Simulation summary

r²SCAN gives ZnIn (P21/m) a density of states at the Fermi energy of 0.31 per eV per atom.